Compound	Space group	Case	expt.	Method	Remark	Result
C10H10Br2Cl4N2O2U	C2/m	-	-	r2SCAN+rVV10	-	E_above_hull 200 meV per atom; cohesive energy of the solid 4.76 eV per atom; crystal density 2.70 g/cc; ΔHf (incl. SOC) -0.566 eV per atom
As4O2SeS3	Cm	-	-	r2SCAN+rVV10	-	electron effective mass m* 0.50 m0
Zr5Sb3S	P63/mcm	-	-	DFT-r2SCAN	-	Sb-site Vzz 14.9 ×10²¹ V/m²; EFG asymmetry (Sb) 0.22; absolute value of eQV_zz/h at the antimony nucleus 195 MHz; highest ν_NQR(Sb) 57.9 MHz; S-site Vzz -2.74 ×10²¹ V/m²; EFG asymmetry (S) 0.00
wurtzite magnesium telluride	-	-	-	r2SCAN+rVV10	-	directionally averaged linear thermal expansion coefficient αL at 1000 K 5.8 ppm/°C; directionally averaged linear thermal expansion coefficient αL at 1300 K 5.8 ppm/°C
La6GeAs3P2	C2/m	-	-	r2SCAN+rVV10	-	wavelength of the reflectance dip 470 nm; reflectivity at the dip 28 %
MnCo10Ga9	I4/m	-	-	DFT-r2SCAN	-	bulk modulus 174 GPa
PdCu2Ag	Fm-3m	-	-	DFT-r2SCAN	-	mean atoms-in-molecules (AIM) charge on Pd -0.34 e; mean atoms-in-molecules (AIM) charge on Cu 0.19 e; mean atoms-in-molecules (AIM) charge on Ag -0.05 e
HfZr2TiO8	P-42m	under biaxial strain of -1% in the (100) plane	-	DFT-PBEsol	-	static dielectric constant κ 31.1
Hf2VCN2	Cm	-	-	DFT-PBEsol	-	wavenumber of the lowest-lying optical phonon at the Brillouin zone centre (negative if imaginary) 108.8 cm⁻¹
KTlGeS3	C2/m	-	-	r2SCAN+rVV10	-	density of states effective mass for electrons 1.8 m0; effective conduction band density of states (300 K) 5.8e+19 cm^-3; energy difference between the first and second conduction bands 0.91 eV; hole mass 1.1 m0; density of states effective mass of holes 2.7 m0; valence-band effective DOS at 300 K 1.1e+20 cm^-3
CoCmO3	R-3c	-	-	r2SCAN+U	-	n(Co 3d) per atom summed over filled states 7.1; occupied Co 3d band center relative to the valence band maximum -3.01 eV; number of electrons in occupied 6d states per curium atom 1.2; center of gravity of occupied Cm 6d states relative to the valence band edge Ev -3.39 eV; number of electrons in occupied 5f states per curium atom 7.1; center of gravity of occupied Cm 5f states relative to the valence band edge Ev -0.90 eV
Sr2CuFeO3S	P4/nmm	-	-	DFT-HSE06	-	electronic contribution to the dielectric constant 4.95; index of refraction 2.23; linear birefringence 0.119; sub-gap reflectivity R 0.144; electronic polarizability αe 16.1 Å³ per formula unit
HfPdNi	I4mm	(100) surface, 8.2 Å film	-	DFT-PBEsol	-	work function φ 4.07 eV
CuGa2AsSe2	I-4m2	-	-	DFT-r2SCAN	-	average on-site IFC (Cu) 66 N/m; average on-site IFC (Ga) 147 N/m; average on-site IFC (As) 189 N/m; average on-site IFC (Se) 140 N/m
Y2MnMoO6	P21/c	-	-	r2SCAN+U	-	bulk modulus 164 GPa
TiAu2Zn	Fm-3m	-	-	DFT-r2SCAN	-	interband contribution to ε2 at 0.5 eV 32; interband contribution to ε2 at 0.75 eV 37; interband contribution to ε2 at 1 eV 37; interband contribution to ε2 at 1.25 eV 19; interband contribution to ε2 at 1.5 eV 14; interband contribution to ε2 at 2 eV 11
Co(PF6)2	P-1	-	-	r2SCAN+U+rVV10	-	shear modulus of elasticity 18.9 GPa; tensile modulus 46.8 GPa; Poisson coefficient 0.24; crystal density 3.53 g/cc; bulk modulus −V(∂P/∂V) 28.1 GPa; A^U 0.83
Ru4Al9In3	P2/m	-	-	PET-OMAD-S (machine-learned potential)	-	Hill shear modulus 63.19 GPa; E_VRH 158.9 GPa; maximum zone-centre phonon frequency ω_max of the modelled cell 403.8 cm⁻¹; ν (Hill average) 0.257; polycrystalline longitudinal elastic wave velocity vl 5.839 km/s; transverse sound velocity vt of the polycrystalline aggregate 3.337 km/s
Sc2SbBi	R-3m	-	-	DFT-r2SCAN	-	formation energy -1.00 eV per atom
NiCu3	Cmmm	-	-	DFT-r2SCAN	-	zero-point volume expansion 0.58 % of volume; equilibrium volume at 300 K 11.28 Å^3/atom; density ρ at T = 300 K 9.18 g/cc; bulk modulus K0 in the static approximation 179 GPa; bulk modulus at 0 K 175 GPa; bulk modulus at 300 K 169 GPa
tetragonal Ag4SiO4 (111) covered by triclinic HfZrO4 (101) [baddeleyite (-101)]	-	-	-	r2SCAN+rVV10	-	work of separation per unit area 1.44 J/m²; shortest distance across the interface 2.04 angstrom; interfacial dipole shift -1.47 eV
Ba3Pt3Zn	Cmcm	-	-	DFT-r2SCAN	-	interband contribution to ε2 at 0.5 eV 64; interband contribution to ε2 at 0.75 eV 35; interband contribution to ε2 at 1 eV 19; interband contribution to ε2 at 1.25 eV 17; interband contribution to ε2 at 1.5 eV 13; interband contribution to ε2 at 2 eV 11
Sr2Ca2AsS2Cl	Imm2	-	-	DFT-PBEsol	-	bulk modulus 47 GPa
Rb5SrBr6	C2/m	-	-	r2SCAN+rVV10	-	nearest-neighbour bond length d(Sr–Br) 3.11 angstrom; nearest-neighbour bond length d(Rb–Br) 3.46 angstrom
Au2CuSnTe4	I-42m	-	-	DFT-HSE06	-	wavenumber of the lowest-lying optical phonon at the Brillouin zone centre (negative if imaginary) 40.61 cm⁻¹
KPuTeS	R3m	-	-	r2SCAN+rVV10	-	E_above_hull 30 meV per atom; cohesive energy of the solid 4.24 eV per atom; crystal density 5.87 g/cc; ΔHf (incl. SOC) -1.662 eV per atom
GeSiC2	R3m	uniaxially strained by -0.5% along [0001]	-	PET-OMAD-S (machine-learned potential)	-	direction-averaged lattice contribution to the thermal conductivity at 300 K 182.3 W/m-K; 300 K lattice thermal conductivity (LTC) transverse to the c axis 210.2 W/m-K; κL,c(300 K) 126.6 W/m-K; average lattice thermal conductivity of the isotopically pure crystal at 300 K 246.9 W/m-K
AgTaO(SeO3)2	Cmcm	(110) facet, terminated by O over a half-occupied layer of Ag, Se and 3 O, from the bulk band edges	-	DFT-HSE06	-	surface EA 3.27 eV
FeSbSe	P21/c	-	density = 7.65 g/cm³ (arsenopyrite type, 298 K, X-ray density)	r2SCAN+rVV10	-	crystal density 7.99 g/cc; energy relative to competing phases 81 meV per atom; cohesive energy of the solid 3.65 eV per atom
β-lead tellurite	-	Pb monovacancy	-	r2SCAN with HSE06 band edges	further charges may be stable	(+2/+3) CTL above the VBM 0.24 eV; (+2/+3) CTL below the CBM 3.58 eV; (-2/+2) CTL above the VBM 1.09 eV; (-2/+2) CTL below the CBM 2.73 eV
TiTa2Si2	P4/mbm	-	-	DFT-r2SCAN	-	D(EF) with spin-orbit interaction 0.23 per eV per atom; cohesive energy with SOC 6.52 eV per atom
Cu2HgSnSe2S2	Fmm2	-	-	r2SCAN + spin-orbit coupling	The undoped crystal's own electrons and holes change the coefficient by 10 μV/K or more up to 10¹⁹ per cm³ at 300 K, up to 10²⁰ at 600 K and up to 10²⁰ at 900 K, and the second set's often at heavier doping and lower temperature too. Those values, of which some even have their sign reversed, hang on the gap, and on giving electrons and holes the same relaxation time. r2SCAN usually makes a gap too narrow. HSE06 gives these bands a gap of 0.54 eV	S_undoped(300 K) with DOS scattering -115 μV K⁻¹; S_undoped(600 K) with DOS scattering -74 μV K⁻¹; S_undoped(900 K) with DOS scattering -56 μV K⁻¹